First-principles data

Compound  Space group  System  Functional  Remark  Result
MnCoGa2  #123  -  r²SCAN  -  L* 78; CIELAB a* (+ red, − green) -2; CIE b* 4; C*ab 5
Mo5ReAsTe7  #2  -  r²SCAN  -  bulk elastic modulus 38 GPa
Ca3CuAl4  #59  -  r²SCAN  -  calcium 3d density of states at the Fermi energy per eV per calcium atom 0.34; copper 3d density of states at the Fermi energy per eV per copper atom 0.12; aluminum 3p density of states at the Fermi energy per eV per aluminum atom 0.51
W3NiB3(001)  #63  top layer Ni, then WB and, on the other side, top layer WB, then WB and WB  r²SCAN  -  average surface energy of the two slab faces 3.61 J m⁻²; azimuthally averaged mean surface stress (tensile > 0) 3.6 N/m
cubic GeTe(110)/orthorhombic BaSiO3(001)  -  -  r2SCAN+rVV10 with HSE06 band edges  -  VBO (GeTe − BaSiO3) 3.70 eV; CBO (GeTe − BaSiO3) -2.48 eV
Zr2Pt2Ag  P4/mbm  -  r²SCAN  -  principal component of the electric field gradient at the zirconium site 6.90 ×10²¹ V/m²; asymmetry parameter of the electric field gradient at Zr 0.76; absolute value of the nuclear quadrupole coupling constant of zirconium 29.4 MHz; frequency of the uppermost Zr NQR line 8.09 MHz; principal component of the electric field gradient at the silver site 13.1 ×10²¹ V/m²; asymmetry parameter of the electric field gradient at Ag 0.00
Sc3IrO6  #148  evaluated at temperature T = 300 K  r²SCAN  -  lattice thermal conductivity κL in the a direction 12 W/(m·K); phonon thermal conductivity along b 12 W/(m·K); lattice thermal conductivity along the c axis 12 W/(m·K)
Mg7Zn3  C2/m  -  r²SCAN  -  mean Bader charge on magnesium atoms 1.29 e; mean Bader charge on zinc atoms -3.00 e
tetragonal PdS(001)/tetragonal TeO2(101)  -  -  r2SCAN+rVV10 with HSE06 band edges  -  VBO (PdS − TeO2) 1.87 eV; CBO (PdS − TeO2) -1.37 eV
LiSmW2O8  #2  -  r²SCAN  4f levels left out  hull distance 0.0 meV per atom; density 7.11 g/cm3; formation energy E_f calculated with spin–orbit coupling (SOC) -2.715 eV/atom
Nb3SBr7  #156  -  r2SCAN+rVV10  -  mean Nb Bader volume 13.8 Å³; mean S Bader volume 24.8 Å³; mean Br Bader volume 30.1 Å³
amorphous Sb35Ge7Se58  -  -  r2SCAN+rVV10  a learned potential made the glass; this method failed its lab check; its conductivities tend to be low  κAF(600 K) 0.165 W/(m·K)
K2NaScBi2  #72  -  r2SCAN+rVV10  -  electron effective mass 1.90 m_0
ScCrC2  #194  -  r²SCAN  -  modulus of rigidity (G) 139 GPa; Young's modulus 335 GPa; negative ratio of transverse to axial strain 0.21; density 4.83 g/cm3; bulk modulus −V(∂P/∂V) 189 GPa; AU 0.10
La2Rh4Ge3Si  #115  -  r²SCAN  -  C11 205 GPa; C12 106 GPa; C13 114 GPa; C33 198 GPa; C44 58.9 GPa; C66 39.5 GPa
LaMgTl  #189  -  r²SCAN  -  intensity reflection coefficient at 450 nm 58 %; intensity reflection coefficient at 550 nm 63 %; intensity reflection coefficient at 633 nm 63 %; intensity reflection coefficient at 650 nm 63 %
NpHO  #166  -  r²SCAN  -  largest local spin moment inside an integration sphere 3.22 μB
Li2InBS4  #82  -  rSCAN  -  computed direct band gap 3.539 eV
Ag2AuTeSe3Br  #8  -  r²SCAN  -  atomic volume 28.1 Å³ per atom
Zn(0001) on HfN(001) (rock salt structure)  -  -  r2SCAN+rVV10  -  interfacial cleavage energy 1.80 J m⁻²; interfacial work of adhesion (bounded above by 2γ of the metal) 1.15 J m⁻²; contact angle 0 degrees; interface distance d_int 2.52 Å
glassy Se0.92Sb0.08  -  -  r2SCAN+rVV10  a learned potential made the glass  density 4.383 g/cm3; Young's modulus 12.1 GPa; average bond length 2.426 Å
AsNO  #24  -  GGA-PBEsol  -  VRH shear modulus G 25.28 GPa; aggregate Young's modulus Y (VRH) 62.38 GPa; Hill-averaged Poisson ratio 0.234; vL (polycrystal) 4.347 km/s; vt (polycrystal) 2.562 km/s
ordered MoGe0.5Si1.5  #123  -  GGA-PBEsol  -  computed band gap 0.00 eV
Y3Mg3IrPdCu  P-6  (10-10) surface, ending in MgCu over Y and, on the other side, ending in Mg over Pd  r²SCAN  -  average surface energy of the two slab faces 1.09 J m⁻²; azimuthally averaged mean surface stress (tensile > 0) 0.5 N/m